Simulation summary

Crystal & Symmetry & Case & Theory & Remark & Result & experiment \\
\hline
tetragonal Al$_{2}$Ga$_{2}$InN$_{5}$ & I4mm, no. 107 & - & hybrid DFT (HSE06) & - & enthalpy of formation -0.39 eV per atom & - \\
BiSiTe3 & P-31m & As on Te's site, in the growth that favours it most & r2SCAN+rVV10 with HSE06 band edges & - & E$_{form}$ (E$_{F}$ at midgap) 0.31 eV & - \\
cubic InCu$_{4}$Ti & F$\bar{4}$3m, no. 216 & - & DFT (r2SCAN) & - & elastic modulus c$_{11}$ 196 GPa; elastic modulus c$_{12}$ 106 GPa; elastic modulus c$_{44}$ 69.1 GPa & - \\
I4/mmm Bi2O2Te(101) on Pc Ag2ZnSiS4(010) & - & - & r2SCAN+rVV10 with HSE06 band edges & - & ΔE$_{v}$ (Bi$_{2}$O$_{2}$Te relative to Ag$_{2}$ZnSiS$_{4}$) 0.759 eV; ΔE$_{c}$ (Bi$_{2}$O$_{2}$Te relative to Ag$_{2}$ZnSiS$_{4}$) -2.02 eV & - \\
tetragonal Bi$_{2}$Zr & I4/mcm, no. 140 & - & r2SCAN+rVV10 & - & plasma frequency 1.95 eV; root-mean-square Fermi velocity 4.43 ×10⁵ m/s; λ × ρ$_{0}$ 59.8 ×10⁻¹⁶ Ω m²; minimum plasma energy ħω_p 1.73 eV; maximum plasma energy ħω_p 2.33 eV; figure of merit ρλ along the optimal transport axis 42.6 ×10⁻¹⁶ Ω m² & - \\
orthorhombic Zn$_{2}$Hg$_{2}$MgSe$_{5}$ & C222$_{1}$, no. 20 & - & hybrid DFT (HSE06) & - & enthalpy of formation -0.74 eV per atom & - \\
Sc4ZrPd & P4/mmm & - & DFT (r2SCAN) & - & magnetic moment 0.00 μB/atom & - \\
orthorhombic IrRhMg$_{6}$ & Pmm2, no. 25 & - & DFT (r2SCAN) & - & V$_{zz}$ at the Rh nucleus 1.46 ×10²¹ V/m² & - \\
quartz-type BAsO$_{4}$ & P3$_{1}$21, no. 152 & C$_\text{O}$, 6c position, (x, y, z) = (0.13, 0.72, 0.29), growth chemical potentials minimizing the defect's E$_{form}$ & r2SCAN with HSE06 band edges & further charges may be stable & E$_{f}$(q = +2, E$_{F}$ = E$_{VBM}$) 1.40 eV; E$_{f}$(q = +1, E$_{F}$ = E$_{VBM}$) 4.32 eV; E$_{f}$(q = 0, E$_{F}$ = E$_{VBM}$) 6.73 eV; E$_{f}$(q = -1, E$_{F}$ = E$_{VBM}$) 11.20 eV; E$_{f}$(q = -2, E$_{F}$ = E$_{VBM}$) 16.32 eV & - \\
monoclinic Al$_{2}$KBr$_{7}$ & P2$_{1}$/c, no. 14 & (10$\bar{1}$) face, top layer half a plane of Br, then Br, half a plane of Br and AlBr, from the bulk band edges & r2SCAN+rVV10 & - & conduction band minimum below the vacuum level 2.84 eV & - \\
tetragonal Th$_{2}$AsON & I$\bar{4}$m2, no. 119 & - & r2SCAN+rVV10 & - & enthalpy of formation -2.56 eV per atom & - \\
orthorhombic AlSiCN & Pmn2$_{1}$, no. 31 & - & evGW0 & - & computed E$_{g}$ 4.63 eV & - \\
Fm-3m NiSi2(111) on Fd-3m LaNi2(111) & - & - & r2SCAN+rVV10 & - & minimum distance across the interface d$_{min}$ 2.23 Å & - \\
In$_{2}$O$_{3}$ (110) contacted by Ag (110) & - & - & r2SCAN+rVV10 with HSE06 band edges & this method failed a lab check: a barrier's change between two metals on one substrate & Φ$_{Bn}$ -0.00415 eV; Φ$_{Bp}$ 2.61 eV & Ag on In2O3: Schottky barrier for electrons = 0.22 eV (single crystal, melt-grown, cleaved in ultrahigh vacuum) \\
monoclinic Cu$_{3}$Fe$_{2}$Se$_{6}$O$_{18}$ & P2$_{1}$/c, no. 14 & - & r2SCAN+U & - & average Bader volume of Cu 10.1 Å3; average Bader volume of Fe 7.7 Å3; average Bader volume of Se 15.6 Å3; average Bader volume of O 13.9 Å3 & - \\
TiMnRhAl & I-4m2 & - & DFT (r2SCAN) & - & volume 14.3 Å³ per atom & - \\
tetragonal Fe$_{2}$WV$_{3}$ & P4/mmm, no. 123 & - & DFT (r2SCAN) & - & partial DOS of V 3d states at E$_{F}$ per eV and V atom 0.80; partial DOS of W 5d states at E$_{F}$ per eV and W atom 0.39; partial DOS of Fe 3d states at E$_{F}$ per eV and Fe atom 0.41 & - \\
monoclinic WScN$_{3}$ & P2$_{1}$/m, no. 11 & T = 300 K & DFT (r2SCAN) & - & median v$_{g}$ (heat carriers, lowest-κ direction) 2.0 km s⁻¹; median lifetime of phonons carrying heat along the worst-conducting direction 23 ps & - \\
ZrVS3Se & Pm & -1.5% uniaxial strain along [010] & PBEsol+DMFT & - & largest paramagnetic-state d-shell local moment at long times 0.920 μ_B; largest equal-time local magnetic moment of any d shell 1.935 μ_B; ratio of the quasiparticle effective mass to the band mass 1.746 & - \\
tetragonal GaRh$_{4}$Sr$_{2}$As$_{3}$ & P$\bar{4}$m2, no. 115 & - & DFT (r2SCAN) & metallic, and in good metals electrons carry most of the heat & ratio of bulk modulus to shear modulus 2.71; longitudinal speed of sound 4.78 km s⁻¹; speed of sound (transverse waves) 2.38 km s⁻¹; Debye velocity 2.67 km s⁻¹; Debye temperature (Θ$_{D}$) 300 K; minimal lattice thermal conductivity (k$_{min}$) 0.76 W/(m·K) & - \\
tetragonal Pb$_{2}$RbCsBr$_{6}$ & P4/mmm, no. 123 & - & hybrid DFT (HSE06) & - & computed lowest direct band-gap energy E$_{dir}$ 2.302 eV & - \\
triclinic V$_{2}$TaTiO$_{6}$ & P1, no. 1 & - & r2SCAN+U & - & elastic modulus c$_{11}$ 260 GPa; elastic modulus c$_{12}$ 128 GPa; elastic modulus c$_{13}$ 145 GPa; elastic modulus c$_{22}$ 284 GPa; elastic modulus c$_{23}$ 150 GPa; elastic modulus c$_{33}$ 267 GPa & - \\
trigonal RbP$_{3}$O$_{8}$ & P$\bar{3}$, no. 147 & - & r2SCAN shifted to the HSE06 gap & - & refractive index in the long-wavelength limit 1.59; high-frequency dielectric constant ε$_{∞}$ 2.52; n at 589 nm 1.60; long-wavelength Δn 0.021; optical birefringence at 589 nm 0.023; Abbe number V$_{d}$ 86 & - \\
monoclinic NiCo & C2/m, no. 12 & - & r2SCAN with spin–orbit coupling & - & spin magnetisation 1.42 T & NiCo (Fm-3m): saturation moment per atom = 1.2 μB (extrapolated to 0 K and infinite field, magnetic induction) \\